First-principles data

[HSE06 hybrid DFT] tetragonal Nb2PtAu (P4/mmm): G_VRH = 101.5 GPa, E_Hill = 264.5 GPa, elastic constant C11 = 291.4 GPa, elastic constant C12 = 199.4 GPa, elastic constant C13 = 166.9 GPa, elastic constant C33 = 365.1 GPa
[DFT-LDA] monoclinic InAl2As2Bi (Pm): G_VRH = 29.26 GPa, E_Hill = 75.03 GPa, Poisson's ratio νH in the Hill approximation = 0.282, polycrystalline longitudinal sound velocity = 4.181 km s⁻¹, vt (polycrystal) = 2.304 km s⁻¹, θD from elastic constants = 256.4 K